W₇Tc₅Zn₂Si₂₂ (Cmmm) | DFT (PBEsol) | unit cell volume 946.8 Å³ | number of formula units Z 2
CdMnO₂ (P3m1) | PET-OMat-S (machine-learned potential) | unit cell volume (12 atoms) 188.0 Å³ | volume per atom 15.66 Å³
CsY(SeO₃)₂ (Pa-3) | r2SCAN meta-GGA | unit cell volume (Z = 4) 694.8 Å³
W₂Ag (Fmmm) | EAM (force field) | unit cell volume (12 atoms) 202.0 Å³ | volume per atom 16.84 Å³
FeCo₂Pd (C2/m) | PET-OMat-S (machine-learned potential) | unit cell volume (Z = 2) 100.6 Å³ | volume per atom 12.58 Å³
zirconium mononitride (P6₃/mmc) | SCAN | unit cell volume 48.12 Å³ | number of atoms in the cell 4 | volume per atom 12.03 Å³
MgSnF4 (C2/c) | r2SCAN+rVV10 | unit cell volume (24 atoms) 305.0 Å³
Mg₂Hg₃S₄Se (Imm2) | HSE06 hybrid DFT | unit cell volume 505.9 Å³ | number of atoms in the cell 20 | volume per atom 25.29 Å³
AuAg₄Al (Cmmm) | r2SCAN+SOC | unit cell volume (12 atoms) 201.8 Å³ | volume per atom 16.82 Å³
titanium monosilicide (Cmmm) | DFT-LDA | unit cell volume (Z = 2) 55.21 Å³
MgAgSn₂ (P4/mmm) | PET-OMAD-S (machine-learned potential) | unit cell volume (4 atoms) 87.26 Å³
Hf₂Be₁₇ (R-3m) | r2SCAN meta-GGA | unit cell volume (hexagonal axes) 526.1 Å³ | number of formula units Z 3
Na₆CdSn₂ (C2/m) | AM05 | unit cell volume 521.0 Å³ | number of formula units Z 2
Ni₂PtCo (P4/mmm) | HSE06 hybrid DFT (remark: doubtful: the cell isn't fully relaxed) | unit cell volume (4 atoms) 50.72 Å³
wurtzite cadmium selenide (P6₃mc) | DFT-LDA | unit cell volume (4 atoms) 108.0 Å³
Cu3CoSe4 (P-43m) | r2SCAN meta-GGA | unit cell volume 164.2 Å³ | number of formula units Z 1
NbPd4 (I4/m) | DFT (PBEsol) | unit cell volume (10 atoms) 149.2 Å³ | volume per atom 14.92 Å³
rock salt strontium selenide | PBE+D3 | unit cell volume 245.3 Å³ | number of formula units Z 4
norsethite BaMgC₂O₆ (R-3c) | DFT (PBE) | unit cell volume (hexagonal axes, Z = 6) 760.8 Å³ | volume per atom 12.68 Å³
NaYMn₂O₆ (R32) | r2SCAN meta-GGA | unit cell volume (hexagonal axes, 30 atoms) 301.2 Å³
Zr8Al2C3N3 (P-3m1) | r2SCAN meta-GGA | unit cell volume 236.0 Å³ | number of formula units Z 1
MgScS₂ (R-3m) | r2SCAN meta-GGA | unit cell volume (hexagonal axes, 12 atoms) 212.2 Å³ | volume per atom 17.69 Å³
Zr₂GaSb₃ (P-4m2) | r2SCAN meta-GGA | unit cell volume (Z = 1) 135.5 Å³ | volume per atom 22.58 Å³
Ag₂HfSeO₆ (R3) | HSE06 hybrid DFT | unit cell volume (hexagonal axes) 395.9 Å³ | number of formula units Z 3